Simulation summary

| Formula | Space group | Case | Theory | Remark | Result |
|---|---|---|---|---|---|
| AgPo2Y | No. 113 | - | r2SCAN+rVV10 | - | energy above hull 39 meV/atom; cohesive energy 3.91 eV/atom; density 8.17 g/cm³; formation energy with spin-orbit coupling -0.711 eV/atom |
| (110)-oriented B2 IrSc surface | No. 221 | 13.5 Å slab | PET-OMAD-S (machine-learned potential) | - | surface energy 1.99 J/m2 |
| Fe2MnMo | No. 216 | - | r2SCAN meta-GGA | - | colour CIELAB (L*) 81; colour CIELAB (a*) 3; colour CIELAB (b*) -1; colour CIELAB (C*) 3 |
| Mg2Ni | No. 225 | - | EAM (force field) | - | energy relative to the P6222 structure 285.2 meV/atom |
| LiSn4Se5 | I4/m | - | r2SCAN+rVV10 | - | energy of formation -0.59 eV/atom |
| Al3Au6Ca2 | No. 167 | - | r2SCAN meta-GGA | - | absorption of a small sphere in water (400 to 700 nm) 22 μm²/μm³; absorption of a small sphere in water (700 to 1350 nm) 4.4 μm²/μm³ |
| YVN2 | P63/mmc | on the lattice of YNbN2 | r2SCAN meta-GGA | doubtful: the gap is so narrow that the bands may be crossed or inverted | calculated band gap 0.11 eV |
| P2Pd8Zn3 | No. 65 | - | r2SCAN meta-GGA | - | resistivity times mean free path along worst axis 24.5 ×10⁻¹⁶ Ω m² |
| yttrium orthosilicate (10-1) [C2/c] deposited on indium monoselenide (0001) [P-6m2] | - | - | r2SCAN+rVV10 with HSE06 band edges | - | valence offset (film less substrate) -2.42 eV; conduction offset (film less substrate) 3.04 eV |
| Bi5NO10 | No. 14 | - | r2SCAN meta-GGA | - | electron density of states mass 6.1 m_e; effective density of conduction states at 300 K 3.8e+20 per cm³; distance to the next conduction band 0.00 eV; hole mass 12 m_e; hole density of states mass 8.5 m_e; effective density of valence states at 300 K 6.2e+20 per cm³ |
| BaMgAg | P-6m2 | - | HSE06 hybrid DFT | - | lowest optical phonon at the zone centre (negative if imaginary) 66.59 cm⁻¹ |
| GaLa3MnS7 | No. 173 | Se replacing S (site 1 of 3), site fraction 1/14 | r2SCAN meta-GGA | not the ground state | lattice constant a 10.29 Å; lattice constant c 6.140 Å; mean distance from the doped site to its nearest neighbour 2.333 Å; change in volume per atom 1.301 % |
| Cu4Ga3La2Zn | No. 115 | - | r2SCAN meta-GGA | - | bulk modulus 91 GPa |
| stannite Ag2CdGeSe4 | I-42m | - | HSE06 + SOC | - | undoped Seebeck coefficient with scattering by density of states (600 K) -687 μV/K; undoped Seebeck coefficient with scattering by density of states (900 K) -448 μV/K |
| MoNbTe8W2 | No. 156 | neutral Nb-on-Te antisite defect (site 4 of 8), 36-site supercell | HSE06 hybrid DFT | - | density of states within about 0.4 eV of the Fermi level 0.261 states/eV per atom |
| BLi3S3 | No. 62 | interstitial H | HSE06 hybrid DFT | - | transition level above valence band (+1/-1) 1.90 eV; transition level below conduction band (+1/-1) 2.24 eV |